trigonal LiVO2 (P3m1); r²SCAN+U; unit cell volume (Z = 1): 38.88 Å³
MgZn4SSe4 (I-4m2); PET-OMAD-S+D3(BJ) (machine-learned potential); conventional cell volume: 433.9 Å³; number of formula units Z: 2
Sr2CdBi2 (Cmc21); r2SCAN; volume of the unit cell: 714.9 Å³; number of formula units Z: 4; volume per atom: 35.74 Å³
Sc4AsP3 (Pm-3m); PBEsol; volume of the unit cell: 148.0 Å³; number of formula units Z: 1; volume per atom: 18.50 Å³
trigonal CaZn5Te6 (P-31m); r²SCAN+SOC; unit-cell volume: 303.1 Å³; number of formula units Z: 1
trigonal Hf2TiTe6 (P-3m1); r²SCAN+D3(BJ)-ATM; conventional cell volume: 268.1 Å³; number of atoms in the cell: 9; volume per atom: 29.79 Å³
CuNb2Se4 (P3m1); r²SCAN+rVV10; unit cell volume (7 atoms): 142.0 Å³
cubic La2PtTiS6 (Fm-3m); PBEsol; unit cell volume (Z = 4): 820.6 Å³
B1 rubidium hydride; PET-OMAD-S (machine-learned potential); cell volume (8 atoms): 208.9 Å³; volume per atom: 26.11 Å³
NaAlS2 (I-42d); r²SCAN+rVV10; unit cell volume (16 atoms): 353.4 Å³
monoclinic Hf2Zr3Ti3N8 (P2/m); SevenNet-l3i5 (machine-learned potential); unit cell volume: 179.1 Å³; number of atoms in the cell: 16
orthorhombic TaW2MoS8 (Pmm2); GFN1-xTB (tight binding); unit cell volume: 203.8 Å³; number of atoms in the cell: 12
rhombohedral Hf2Mo3Cr (R-3m); HSE06; volume of the unit cell (hexagonal axes): 305.8 Å³; number of atoms in the cell: 18
Ga2PAs (Pmn21); r2SCAN; unit cell volume: 171.6 Å³; number of formula units Z: 2
tetragonal MgIn2SnN4 (I-42m); LDA; volume of the unit cell (16 atoms): 233.5 Å³
chalcopyrite copper indium selenide (I-42d); PBEsol; conventional cell volume: 386.1 Å³; number of atoms in the cell: 16
trigonal Ca2SeS (P3m1); r²SCAN+rVV10; cell volume V: 488.0 Å³; number of formula units Z: 5
monoclinic GaCrVO4Cl (C2/m); r²SCAN+U; unit cell volume: 414.1 Å³; number of formula units Z: 4; volume per atom: 12.94 Å³
triclinic C10H26IKN2O6 (P-1); r²SCAN+rVV10; unit-cell volume: 413.1 Å³; number of atoms in the cell: 46
tetragonal AgGaI4 (I-4); r2SCAN; conventional cell volume: 495.1 Å³; number of formula units Z: 2
2H delafossite YCuO2; AM05; unit-cell volume: 121.9 Å³; number of atoms in the cell: 8; volume per atom: 15.24 Å³
orthorhombic Ba2Ca3Mg2 (Cmmm); PBEsol; cell volume (14 atoms): 561.7 Å³
tetragonal NaAuC2 (P4/mmm); PET-MAD-S 1.6 (machine-learned potential); cell volume V: 71.84 Å³; number of atoms in the cell: 4; volume per atom: 17.96 Å³
BaSrIn2N2 (Imma); HSE06; conventional cell volume (24 atoms): 537.7 Å³